Calculated properties

BaPd(IO₃)₄ [P1] by DFT (r2SCAN) => hole mass (at 21° from the normal to the ac plane) 6.5 m_e, hole mass (at 6° from the normal to the ab plane) 29 m_e, hole mass (at 6° from a) 35 m_e
HoCu₄Ag (100) [F-43m], top layer a half-occupied layer of Cu, then Ag and, on the other side, top layer a half-occupied layer of Cu, then Ho by DFT (r2SCAN) => mean surface energy 1.57 J/m², mean tensile surface stress averaged over directions 1.1 N/m
AcCd₅ [P6/mmm] by DFT (r2SCAN) => states at the Fermi level per eV per atom of its element (Ac 6d) 0.89, states at the Fermi level per eV per atom of its element (Ac 5f) 0.15, states at the Fermi level per eV per atom of its element (Cd 4d) 0.006
zinc azide [C2] by r2SCAN shifted to the HSE06 gap => refractive index at 589 nm (along a) 1.57, refractive index at 589 nm (along b) 1.82, refractive index at 589 nm (perpendicular to the ab plane) 2.26
Na₂Pd₃Sn₂ [R-3m] by DFT (r2SCAN) => nearest neighbours (Pd–Sn) 2.65 Å, nearest neighbours (Pd–Pd) 2.94 Å, nearest neighbours (Na–Na) 3.04 Å
Ruddlesden-Popper Sr₃Fe₂O₆ (101), d_slab = 7.5 Å by HSEsol (remark: not the ground state) => net moment 0.91 μB per atom
Hf2TiO6 [P42/mnm] by DFT (r2SCAN) => energy above hull 50 meV/atom, cohesive energy 7.42 eV/atom, density 7.82 g/cm³, formation energy with spin-orbit coupling -3.591 eV/atom
gamma-cesium lead iodide [Pnma] by DFT (PBEsol) => mean electron mass 0.47 electron masses
Mg2MnSbO6 [P1] by r2SCAN+U => electrons per atom (filled shells, O 2p) 5.2, band centre from the valence band top (filled shells, O 2p) -3.09 eV
gallium antimonate [Cmmm], evaluated at temperature T = 600 K by DFT (r2SCAN) => lattice thermal conductivity within one 100 nm grain (a) 10 W/(m K), lattice thermal conductivity within one 100 nm grain (b) 6.2 W/(m K), lattice thermal conductivity within one 100 nm grain (c) 14 W/(m K)
Y₂GaSi [Amm2] by DFT (r2SCAN) => density 5.02 g/cm³, energy above competing phases -19 meV/atom, cohesive energy 4.80 eV/atom, states at Fermi level 0.33 per eV per atom
AuScSnS3 [Cmcm], 119Sn Mössbauer spectrum by DFT (r2SCAN) => isomer shift against CaSnO3 or SnO2 (Sn) 3.22 mm/s, quadrupole splitting (Sn) -1.07 mm/s, field gradient Vzz (Sn) 11.9 ×10²¹ V/m², field gradient's asymmetry (Sn) 0.73
HgZn₅S₅Se [P3m1], -0.8% axial strain in the [0001] direction by DFT (PBEsol) => median energy of the optical transitions 5.604 eV, energy relative to the unstrained cell 0.553 meV/atom, uniaxial stress, positive in tension -0.913 GPa
Sr₄ScV₃O₁₂ [I4/mmm] by r2SCAN+U => nearest neighbours (V–O) 1.83 Å, nearest neighbours (Sc–O) 2.05 Å, nearest neighbours (Sr–O) 2.74 Å
WMnCo2 [Fm-3m] by DFT (r2SCAN) => net moment 1.67 μB per atom
VPd₅Pt₂ [Pbam] by DFT (r2SCAN) => volume 14.7 Å³ per atom
YB₂C [Pbam] by DFT (r2SCAN) => density 4.73 g/cm³, energy above competing phases -8 meV/atom, cohesive energy 6.64 eV/atom, states at Fermi level 0.20 per eV per atom
neptunium pentachloride [I4/m] by r2SCAN+rVV10 => electrons per atom (filled shells, Np 6d) 2.4, electrons per atom (filled shells, Np 5f) 3.8, band centre from the valence band top (filled shells, Np 5f) -1.05 eV, electrons per atom (filled shells, Cl 3p) 5.2, band centre from the valence band top (filled shells, Cl 3p) -1.88 eV
AgBiCo₂F₈ [Cmmm] by r2SCAN+U => mean Bader charge (Ag) 0.79 e, mean Bader charge (Bi) 2.25 e, mean Bader charge (Co) 1.56 e, mean Bader charge (F) -0.77 e
TiGeO4 [Cmmm], neutral H interstitial, 24-atom cell by MS-PBEl (remark: doubtful) => net spin moment of the cell 0.001 μB, largest spin moment on one atom 0.001 μB
AgC₂N₂H₄S [P-1] by r2SCAN+rVV10 shifted to the HSE06 gap => onset of direct absorption at 1 per μm 4.43 eV, calculated onset above band gap 0.12 eV, onset of direct absorption at 10 per μm 4.85 eV, direct absorption at 589 nm 0.00 per μm, efficiency of an ideal solar cell 0.5 μm thick by direct absorption 0.0 %
CuMg₃₀AlO₃₂ [P4/mmm] by DFT (r2SCAN) => bulk over shear modulus 1.32, longitudinal sound speed 9.52 km/s, transverse sound speed 5.85 km/s, mean sound speed 6.45 km/s, Debye temperature 914 K, minimum lattice thermal conductivity 2.7 W/(m K)
Rb2SnAs2 [Ibam], at 300 K by r2SCAN+rVV10 => median speed (heat carriers along the best direction) 1.8 km/s, median lifetime (heat carriers along the best direction) 3.3 ps
La₄NiSe₃ [P2/c] by r2SCAN+rVV10 => states at the Fermi level per eV per atom of its element (La 5d) 0.69, states at the Fermi level per eV per atom of its element (La 4f) 0.074, states at the Fermi level per eV per atom of its element (Ni 3d) 0.17, states at the Fermi level per eV per atom of its element (Se 4p) 0.055